Computed values

Calculations on tetragonal Cr2Nb2C3 (space group P4/mmm) with DFT (r2SCAN) yield a volume of 11.6 Å³ per atom. Calculations on rhombohedral RuTiS3 (space group R-3) with r2SCAN+rVV10 yield a volume of 16.8 Å³ per atom. With r2SCAN+rVV10, we obtain for orthorhombic ZnCaSrSb2 (space group Cmc2_1) a volume of 29.2 Å³ per atom. With DFT (r2SCAN), we obtain for trigonal Zr3C2N (space group P-3m1) a volume of 12.8 Å³ per atom. Calculations on AgPdNpO6 (space group C2/c) with DFT (r2SCAN) yield a volume of 13.1 Å³ per atom. With hybrid DFT (HSE06), we obtain for tetragonal Cu4P (space group I4/m) a volume of 12.1 Å³ per atom. Calculations on YPd3Ag2 (space group Cmmm) with DFT (r2SCAN) yield a volume of 17.3 Å³ per atom. Calculations on orthorhombic Zn3Ba2 (space group Cmce) with DFT (r2SCAN) yield a volume of 28.2 Å³ per atom. Calculations on rhombohedral Li2SeI6 (space group R-3) with r2SCAN+rVV10 yield a volume of 32.9 Å³ per atom. With DFT (PBEsol), we obtain for tetragonal Fe20V3Ta5Lu2 (space group I-4m2) a volume of 12.6 Å³ per atom. With DFT (r2SCAN), we obtain for hexagonal Al3CuNb2 (space group P6_3/mmc) a volume of 15.1 Å³ per atom. With DFT (r2SCAN), we obtain for tetragonal Ir9Ta2Zr (space group P4/mmm) a volume of 15.0 Å³ per atom. With DFT (LDA), we obtain for hexagonal CuNb (space group P6_3/mmc) a volume of 15.6 Å³ per atom. Calculations on triclinic ordered AgAlS0.5Te1.5 (space group P1) (P1 order with 50% unlike pairs) with SevenNet-0 (machine-learned potential) yield a volume of 28.9 Å³ per atom. With DFT (r2SCAN), we obtain for tetragonal Co2CaGe2 (space group P4/nmm) a volume of 16.1 Å³ per atom. With CHGNet 0.3.0 (machine-learned potential), we obtain for Ca2Co3Au (space group R-3m) (-1% biaxial strain in the (10-10) plane) a volume of 17.0 Å³ per atom.